DFT results

At the DFT (r2SCAN) level, Ir₂MnS₄ in No. 227 shows a mass density of 7.40 g/cm^3, a decomposition energy ΔEd (compound minus competing phases) of 2 meV per atom and an E_coh per atom of 4.86 eV atom⁻¹.
According to r2SCAN+U, FeCoCsF₆ in No. 12 has an average volume per atom of 16 A^3/atom.